Sr6P3O2 (I4/mmm) by r2SCAN+rVV10 → density of states at the Fermi level 0.51 per eV per atom
W5Mo4Cr (P4/mmm) by DFT (r2SCAN) → density of states at the Fermi level 0.52 per eV per atom
Rh7Ba3P2 (R-3m) by DFT (r2SCAN) → density of states at the Fermi level 0.61 per eV per atom
SrNiGa2 (Cmcm) by DFT (r2SCAN) → density of states at the Fermi level 0.48 per eV per atom
Zr2SbS (R3m) by DFT (r2SCAN) → density of states at the Fermi level 0.59 per eV per atom
HfSiP (P4/nmm) by DFT (r2SCAN) → density of states at the Fermi level 0.29 per eV per atom
Al4NiMnY2 (Amm2) by DFT (r2SCAN) → density of states at the Fermi level 0.34 per eV per atom
NiCoZr2 (P-1) by DFT (r2SCAN) → density of states at the Fermi level 0.70 per eV per atom